According to HSE06, In3Zr3TiSe8 (R-3m) has a calculated energy gap of 0.00 eV. At the r2SCAN level, Ni (P63/mmc) shows a ΔEf of 0.02 eV per atom. According to HSE06, MgGeP2(110) [I-42d] on top of AgAlSe2(110) [I-42d] (remark: not checked against measurements) has a valence band offset ΔEv (positive if lower in AgAlSe2) of 0.24 eV and a conduction band offset ΔEc (positive if lower in AgAlSe2) of 0.01 eV. According to r2SCAN, Ti2Sn3 (Cmce) has a ρ of 7.17 g/cm^3, an energy relative to competing phases of -12 meV atom⁻¹, a cohesive energy Ec of 4.13 eV per atom and an electronic DOS g(EF) of 0.39 per eV per atom.